Computed values

tetragonal BaLa₂MnS₅ in I4/mcm by r2SCAN => vibrational entropy (50 K) 40.5 J/(mol K), vibrational entropy (100 K) 117.9 J/(mol K), vibrational entropy (200 K) 237.6 J/(mol K), vibrational entropy (298 K) 319.5 J/(mol K), vibrational entropy (600 K) 470.7 J/(mol K), vibrational entropy (1000 K) 584.1 J/(mol K)
melilite-type Y₂Be₂SiO₇ by r2SCAN => vibrational entropy (50 K) 6 J/(mol K), vibrational entropy (100 K) 31 J/(mol K), vibrational entropy (200 K) 100 J/(mol K), vibrational entropy (298 K) 167 J/(mol K), vibrational entropy (600 K) 329 J/(mol K), vibrational entropy (1000 K) 469 J/(mol K)
monoclinic Ag₂NiRhF₈ in P2/m by r2SCAN+U => vibrational entropy (50 K) 43 J/(mol K), vibrational entropy (100 K) 114 J/(mol K), vibrational entropy (200 K) 241 J/(mol K), vibrational entropy (298 K) 337 J/(mol K), vibrational entropy (600 K) 530 J/(mol K), vibrational entropy (1000 K) 680 J/(mol K)
Sr2AgF8 in Immm by r2SCAN => vibrational entropy (50 K) 26 J/(mol K), vibrational entropy (100 K) 91 J/(mol K), vibrational entropy (200 K) 214 J/(mol K), vibrational entropy (298 K) 306 J/(mol K), vibrational entropy (600 K) 484 J/(mol K), vibrational entropy (1000 K) 622 J/(mol K)
monoclinic PbFeP₂O₇ in P2₁/c by r2SCAN+U => vibrational entropy (50 K) 24 J/(mol K), vibrational entropy (100 K) 69 J/(mol K), vibrational entropy (200 K) 151 J/(mol K), vibrational entropy (298 K) 218 J/(mol K), vibrational entropy (600 K) 367 J/(mol K), vibrational entropy (1000 K) 496 J/(mol K)
NdP3O9 in C2221 by r2SCAN => vibrational entropy (50 K) 21 J/(mol K), vibrational entropy (100 K) 64 J/(mol K), vibrational entropy (200 K) 148 J/(mol K), vibrational entropy (298 K) 221 J/(mol K), vibrational entropy (600 K) 390 J/(mol K), vibrational entropy (1000 K) 538 J/(mol K)
rhombohedral MgIn₂Te₄ in R-3m by r2SCAN+rVV10 => vibrational entropy (50 K) 63.7 J/(mol K), vibrational entropy (100 K) 140.7 J/(mol K), vibrational entropy (200 K) 245.0 J/(mol K), vibrational entropy (298 K) 311.5 J/(mol K), vibrational entropy (600 K) 431.2 J/(mol K), vibrational entropy (1000 K) 520.1 J/(mol K)
orthorhombic CaSeO₃ in Pnma by r2SCAN => vibrational entropy (50 K) 8.0 J/(mol K), vibrational entropy (100 K) 29.5 J/(mol K), vibrational entropy (200 K) 73.5 J/(mol K), vibrational entropy (298 K) 109.0 J/(mol K), vibrational entropy (600 K) 184.0 J/(mol K), vibrational entropy (1000 K) 245.0 J/(mol K)
Fe2SiO4 in Pnma by r2SCAN+U => vibrational entropy (50 K) 5.6 J/(mol K), vibrational entropy (100 K) 28.0 J/(mol K), vibrational entropy (200 K) 79.8 J/(mol K), vibrational entropy (298 K) 125.3 J/(mol K), vibrational entropy (600 K) 225.4 J/(mol K), vibrational entropy (1000 K) 308.7 J/(mol K) [measured: standard entropy = 35.4 cal/(mol K) (fayalite, 298 K)]
tetragonal NaMgAs in P4/nmm by r2SCAN => vibrational entropy (50 K) 10.5 J/(mol K), vibrational entropy (100 K) 34.5 J/(mol K), vibrational entropy (200 K) 74.1 J/(mol K), vibrational entropy (298 K) 101.4 J/(mol K), vibrational entropy (600 K) 151.8 J/(mol K), vibrational entropy (1000 K) 189.6 J/(mol K)
cubic ErCu₄Ag in F-43m by r2SCAN => vibrational entropy (50 K) 22.8 J/(mol K), vibrational entropy (100 K) 78.0 J/(mol K), vibrational entropy (200 K) 163.2 J/(mol K), vibrational entropy (298 K) 219.6 J/(mol K), vibrational entropy (600 K) 321.6 J/(mol K), vibrational entropy (1000 K) 397.8 J/(mol K)
orthorhombic MnSeO₄ in Pnma by r2SCAN+U => vibrational entropy (50 K) 11.4 J/(mol K), vibrational entropy (100 K) 37.2 J/(mol K), vibrational entropy (200 K) 87.6 J/(mol K), vibrational entropy (298 K) 128.4 J/(mol K), vibrational entropy (600 K) 215.4 J/(mol K), vibrational entropy (1000 K) 287.4 J/(mol K)